DFT results

According to r2SCAN, V2Fe5SiB2 (P4/mbm) has a bulk elastic modulus of 292 GPa. At the r²SCAN+U level, Co3CrO8 (Cc) shows a bulk elastic modulus of 161 GPa. According to r2SCAN, RbGeH (P21/m) has a bulk elastic modulus of 17 GPa. At the r2SCAN level, DyRuSi (Pnma) shows a bulk elastic modulus of 141 GPa.